At the r²SCAN level, Eu2Rh3Ga9 [Cmcm, No. 63] shows an E_hull of 0.0 meV atom⁻¹, a cohesive energy (E_coh) of 3.99 eV/atom, a total DOS at the Fermi energy of 0.53 per eV per atom, an unrenormalised electronic heat capacity coefficient of 17.5 mJ/(mol K²) and a mass density of 8.62 g/cm3.

At the r²SCAN level, Ca2Cu4In3 [Cmce, No. 64] shows an E_hull of 115 meV atom⁻¹, a cohesive energy (E_coh) of 3.21 eV/atom, a total DOS at the Fermi energy of 0.40 per eV per atom, an unrenormalised electronic heat capacity coefficient of 8.37 mJ/(mol K²) and a mass density of 6.37 g/cm3.

At the r²SCAN level, TaVMo3 [Cmcm] shows an E_hull of 50 meV atom⁻¹, a cohesive energy (E_coh) of 6.02 eV/atom, a total DOS at the Fermi energy of 0.53 per eV per atom, an unrenormalised electronic heat capacity coefficient of 6.25 mJ/(mol K²), a mass density of 11.11 g/cm3 and a ΔE_f with SOC of -0.120 eV/atom.

According to r²SCAN, Ni6RhPt [P4/mmm, No. 123] has an E_hull of 7 meV atom⁻¹, a cohesive energy (E_coh) of 4.92 eV/atom, a total DOS at the Fermi energy of 1.17 per eV per atom, an unrenormalised electronic heat capacity coefficient of 22.16 mJ/(mol K²), a mass density of 11.51 g/cm3 and a ΔE_f with SOC of -0.037 eV/atom.

At the r²SCAN level, ordered BaIn2.5Al1.5 [P-4m2, No. 115] shows an E_hull of 15 meV atom⁻¹, a cohesive energy (E_coh) of 3.10 eV/atom, a total DOS at the Fermi energy of 0.21 per eV per atom, an unrenormalised electronic heat capacity coefficient of 2.50 mJ/(mol K²) and a mass density of 5.60 g/cm3.

At the r²SCAN level, Ag2InAl2 [P4/mbm, No. 127] shows an E_hull of 111 meV atom⁻¹, a cohesive energy (E_coh) of 3.00 eV/atom, a total DOS at the Fermi energy of 0.28 per eV per atom, an unrenormalised electronic heat capacity coefficient of 3.30 mJ/(mol K²) and a mass density of 6.76 g/cm3.

According to r²SCAN, Sc3ZrRu4 [R-3m, No. 166] has an E_hull of 0.0 meV atom⁻¹, a cohesive energy (E_coh) of 6.01 eV/atom, a total DOS at the Fermi energy of 0.59 per eV per atom, an unrenormalised electronic heat capacity coefficient of 11.12 mJ/(mol K²) and a mass density of 7.93 g/cm3.

At the r²SCAN level, Ta4NiGe [I422, No. 97] shows an E_hull of 0.0 meV atom⁻¹, a cohesive energy (E_coh) of 7.09 eV/atom, a total DOS at the Fermi energy of 0.47 per eV per atom, an unrenormalised electronic heat capacity coefficient of 6.66 mJ/(mol K²), a mass density of 14.7 g/cm3 and a ΔE_f with SOC of -0.377 eV/atom.

At the r²SCAN level, Rb6ZrF12 [R-3, No. 148] shows an E_hull of 70 meV atom⁻¹, a cohesive energy (E_coh) of 4.02 eV/atom, a total DOS at the Fermi energy of 0.76 per eV per atom, an unrenormalised electronic heat capacity coefficient of 34.2 mJ/(mol K²) and a mass density of 3.27 g/cm3.

At the r²SCAN level, Ba2LaO3 [Immm] shows an E_hull of 60 meV atom⁻¹, a cohesive energy (E_coh) of 5.62 eV/atom, a total DOS at the Fermi energy of 0.27 per eV per atom, an unrenormalised electronic heat capacity coefficient of 3.78 mJ/(mol K²) and a mass density of 6.53 g/cm3.

According to r2SCAN+rVV10, Na2AcPaSe4 [P2/m, No. 10] has an E_hull of 55 meV atom⁻¹, a cohesive energy (E_coh) of 4.68 eV/atom, a total DOS at the Fermi energy of 0.28 per eV per atom, an unrenormalised electronic heat capacity coefficient of 5.28 mJ/(mol K²), a mass density of 6.08 g/cm3 and a ΔE_f with SOC of -1.704 eV/atom.

At the r²SCAN level, PdPt6Cu [P4/mmm, No. 123] shows an E_hull of 0.0 meV atom⁻¹, a cohesive energy (E_coh) of 5.35 eV/atom, a total DOS at the Fermi energy of 1.02 per eV per atom, an unrenormalised electronic heat capacity coefficient of 19.12 mJ/(mol K²), a mass density of 18.82 g/cm3 and a ΔE_f with SOC of -0.083 eV/atom.